First-principles data

Ca2Ni2Zn15 (R-3m) by r2SCAN => spectral reflectance R(λ) at 450 nm 66 %, spectral reflectance R(λ) at 550 nm 66 %, spectral reflectance R(λ) at 633 nm 67 %, spectral reflectance R(λ) at 650 nm 68 %
RbNaTe (P4/nmm) by r2SCAN+rVV10 => formation energy relative to the convex hull 0.0 meV atom⁻¹, cohesive energy per atom 2.70 eV atom⁻¹, ρ_calc 3.57 g cm⁻³, heat of formation with spin-orbit effects included -1.201 eV atom⁻¹
Cs2LiMnO4 (Cmc2_1) by r2SCAN+U => maximum phonon frequency 852 cm^-1, maximum ωLO(Γ) 848 cm^-1, average phonon frequency ⟨ω⟩ 305 cm^-1, Debye temperature from the mean phonon frequency 586 K, largest frequency gap in the phonon band structure 224 cm^-1, vibrational zero-point energy 56.8 meV atom⁻¹
Y2LuAlO (P4/mmm), at p = 15 GPa by HSE06 (remark: without LO-TO splitting) => highest phonon wavenumber at q = 0 (without LO–TO splitting) 538 cm^-1
NbCo2B2 (I4/mmm) by r2SCAN => formation energy -0.5 eV atom⁻¹
TaNb6W5 (Immm) by r2SCAN => hyperbolic window width 0.00 eV, average interband ε₂ between 800 and 2500 nm 24
(10-10)-oriented NaAcPo2 surface (R-3m), 8.3 Å thick layer by r2SCAN => computed band gap 1.5 eV
chalcopyrite CuGaSe2 (I-42d), interstitial Ga by HSE06 => ε(+/0) − Ev 1.41 eV, donor ionization energy (+/0) 0.01 eV
Y2Pt3ZnSn4 (P-4m2) by r2SCAN => avg. Bader charge (Y) 1.78 e, avg. Bader charge (Pt) -1.54 e, avg. Bader charge (Zn) 0.09 e, avg. Bader charge (Sn) 0.24 e
CaIn2F8 (C2/m) by r2SCAN => formation energy -3.2 eV atom⁻¹
Ca2NiSn6 (Amm2) by r2SCAN => real permittivity ε′ at 633 nm -2.1, ε″(633 nm) 19
PrP3O9·3H2O (P-6) by r2SCAN (remark: signs depend on the cell's orientation) => bare electronic contribution to r22 0.16 pm/V, bare electronic contribution to r11 0.06 pm/V
Hf2RuIr (Fm-3m) by HSE06 => computed band gap 0.0 eV
NbRuP (Pnma), (001) surface, 14.3 Å film by HSEsol => work function φ 4.0 eV
LiLaF4 (I4_1/a) by r2SCAN => average volume of lithium atoms by Bader partitioning 3.1 Å^3, average volume of lanthanum atoms by Bader partitioning 17.5 Å^3, average volume of fluorine atoms by Bader partitioning 15.4 Å^3
ε-silver vanadium oxide (C2/m), T/K = 300 by r2SCAN => third-order anharmonic force in classically sampled thermal configurations as a percent of the harmonic force 15, 100 × τ_4ph⁻¹/τ_total⁻¹ for heat-carrying modes 16, 100 × κC/(κP + κC) 34